At the r2SCAN meta-GGA level, Y2RuAuAl4 (space group Amm2) shows an E_form of -0.69 eV atom⁻¹.

At the r2SCAN meta-GGA level, RhSi3Zr (space group #65) shows a L* value of 76, a CIELAB a* (+ red, − green) of -1, a b* of 2 and a CIELAB chroma C* of 2.

According to r2SCAN meta-GGA, Cu3Ti2 (space group #139) has a shear modulus of 56 GPa and a Young's modulus E of 149 GPa.

According to r2SCAN+rVV10, AlCrF6 (11-20) (space group #148) (7.4 Å thick) has a largest local spin magnetic moment μ_spin of 2.536 μB.